First-principles data

Within r2SCAN, Ba₃InSn₈ in P3m1, no. 156 is found to have a width of hyperbolic range of 0.00 eV and a mean interband ε2 from 800 to 2500 nm of 69.
Within HSE06+SOC, n-type carriers in SrF₄ in C2/m, no. 12 (remark: The electrons are so heavy that they may hop rather than move in bands, which the calculation assumes) is found to have a Seebeck coefficient at 300 K (doping 1e+18 per cm³) of -895 μV/K, a Seebeck coefficient at 300 K (doping 1e+19 per cm³) of -696 μV/K, a Seebeck coefficient at 300 K (doping 1e+20 per cm³) of -498 μV/K and a Seebeck coefficient at 300 K (doping 1e+21 per cm³) of -298 μV/K.